Computed values

| formula | space group | theory | elastic stiffness constant C11 [GPa] | elastic stiffness constant C12 [GPa] | elastic stiffness constant C13 [GPa] | elastic stiffness constant C33 [GPa] | elastic stiffness constant C44 [GPa] | elastic stiffness constant C66 [GPa] |
|---|---|---|---|---|---|---|---|---|
| Mg2MoO4 | P4122 | r2SCAN+U | 278 | 69.2 | 113 | 214 | 69.0 | 44.9 |